1. ZrTiMoO<sub>6</sub> in Pc, No. 7: r2SCAN+U F<sub>vib</sub> including zero-point energy at 50 K 68 meV per atom, F<sub>vib</sub> including zero-point energy at 100 K 67 meV per atom, F<sub>vib</sub> including zero-point energy at 200 K 59 meV per atom, F<sub>vib</sub> including zero-point energy at 298 K 45 meV per atom, F<sub>vib</sub> including zero-point energy at 600 K -36 meV per atom, F<sub>vib</sub> including zero-point energy at 1000 K -199 meV per atom
2. MgBe2S3 in Cc: r2SCAN F<sub>vib</sub> including zero-point energy at 50 K 63 meV per atom, F<sub>vib</sub> including zero-point energy at 100 K 62 meV per atom, F<sub>vib</sub> including zero-point energy at 200 K 54 meV per atom, F<sub>vib</sub> including zero-point energy at 298 K 39 meV per atom, F<sub>vib</sub> including zero-point energy at 600 K -45 meV per atom, F<sub>vib</sub> including zero-point energy at 1000 K -213 meV per atom
3. rutile ZnF2 in P42/mnm: r2SCAN F<sub>vib</sub> including zero-point energy at 50 K 47 meV per atom, F<sub>vib</sub> including zero-point energy at 100 K 45 meV per atom, F<sub>vib</sub> including zero-point energy at 200 K 33 meV per atom, F<sub>vib</sub> including zero-point energy at 298 K 12 meV per atom, F<sub>vib</sub> including zero-point energy at 600 K -94 meV per atom, F<sub>vib</sub> including zero-point energy at 1000 K -291 meV per atom
4. double perovskite Sr<sub>2</sub>MnUO<sub>6</sub>: r2SCAN+U F<sub>vib</sub> including zero-point energy at 50 K 51 meV per atom, F<sub>vib</sub> including zero-point energy at 100 K 48 meV per atom, F<sub>vib</sub> including zero-point energy at 200 K 36 meV per atom, F<sub>vib</sub> including zero-point energy at 298 K 14 meV per atom, F<sub>vib</sub> including zero-point energy at 600 K -91 meV per atom, F<sub>vib</sub> including zero-point energy at 1000 K -287 meV per atom
5. apatite-type Sr<sub>10</sub>(PO<sub>4</sub>)<sub>6</sub>S: r2SCAN F<sub>vib</sub> including zero-point energy at 50 K 77 meV per atom, F<sub>vib</sub> including zero-point energy at 100 K 74 meV per atom, F<sub>vib</sub> including zero-point energy at 200 K 63 meV per atom, F<sub>vib</sub> including zero-point energy at 298 K 44 meV per atom, F<sub>vib</sub> including zero-point energy at 600 K -47 meV per atom, F<sub>vib</sub> including zero-point energy at 1000 K -220 meV per atom
6. MnNiP in P-62m, No. 189: r2SCAN F<sub>vib</sub> including zero-point energy at 50 K 42 meV per atom, F<sub>vib</sub> including zero-point energy at 100 K 41 meV per atom, F<sub>vib</sub> including zero-point energy at 200 K 28 meV per atom, F<sub>vib</sub> including zero-point energy at 298 K 6 meV per atom, F<sub>vib</sub> including zero-point energy at 600 K -103 meV per atom, F<sub>vib</sub> including zero-point energy at 1000 K -307 meV per atom
7. PdPt2F9 in C2: r2SCAN F<sub>vib</sub> including zero-point energy at 50 K 50 meV per atom, F<sub>vib</sub> including zero-point energy at 100 K 47 meV per atom, F<sub>vib</sub> including zero-point energy at 200 K 32 meV per atom, F<sub>vib</sub> including zero-point energy at 298 K 8 meV per atom, F<sub>vib</sub> including zero-point energy at 600 K -104 meV per atom, F<sub>vib</sub> including zero-point energy at 1000 K -309 meV per atom
8. La<sub>2</sub>B<sub>8</sub>O<sub>15</sub> in P2/c, No. 13: r2SCAN F<sub>vib</sub> including zero-point energy at 50 K 117 meV per atom, F<sub>vib</sub> including zero-point energy at 100 K 117 meV per atom, F<sub>vib</sub> including zero-point energy at 200 K 113 meV per atom, F<sub>vib</sub> including zero-point energy at 298 K 104 meV per atom, F<sub>vib</sub> including zero-point energy at 600 K 52 meV per atom, F<sub>vib</sub> including zero-point energy at 1000 K -64 meV per atom
9. RbMgScCl<sub>6</sub> in P-31c, No. 163: r2SCAN+rVV10 F<sub>vib</sub> including zero-point energy at 50 K 30 meV per atom, F<sub>vib</sub> including zero-point energy at 100 K 25 meV per atom, F<sub>vib</sub> including zero-point energy at 200 K 3 meV per atom, F<sub>vib</sub> including zero-point energy at 298 K -30 meV per atom, F<sub>vib</sub> including zero-point energy at 600 K -172 meV per atom, F<sub>vib</sub> including zero-point energy at 1000 K -421 meV per atom
10. LiPdGaF<sub>6</sub> in P-31c, No. 163: r2SCAN F<sub>vib</sub> including zero-point energy at 50 K 55 meV per atom, F<sub>vib</sub> including zero-point energy at 100 K 53 meV per atom, F<sub>vib</sub> including zero-point energy at 200 K 43 meV per atom, F<sub>vib</sub> including zero-point energy at 298 K 24 meV per atom, F<sub>vib</sub> including zero-point energy at 600 K -71 meV per atom, F<sub>vib</sub> including zero-point energy at 1000 K -255 meV per atom
11. scheelite-type AgReO<sub>4</sub>: r2SCAN F<sub>vib</sub> including zero-point energy at 50 K 64 meV per atom, F<sub>vib</sub> including zero-point energy at 100 K 59 meV per atom, F<sub>vib</sub> including zero-point energy at 200 K 43 meV per atom, F<sub>vib</sub> including zero-point energy at 298 K 18 meV per atom, F<sub>vib</sub> including zero-point energy at 600 K -94 meV per atom, F<sub>vib</sub> including zero-point energy at 1000 K -297 meV per atom
12. Mg<sub>2</sub>InWO<sub>6</sub> in P1, No. 1: r2SCAN+U F<sub>vib</sub> including zero-point energy at 50 K 69 meV per atom, F<sub>vib</sub> including zero-point energy at 100 K 67 meV per atom, F<sub>vib</sub> including zero-point energy at 200 K 60 meV per atom, F<sub>vib</sub> including zero-point energy at 298 K 45 meV per atom, F<sub>vib</sub> including zero-point energy at 600 K -35 meV per atom, F<sub>vib</sub> including zero-point energy at 1000 K -197 meV per atom